formula; symmetry; method; electron effective mass [m_e]
ordered Cd0.5Zn0.5O; No. 36; r2SCAN; 0.12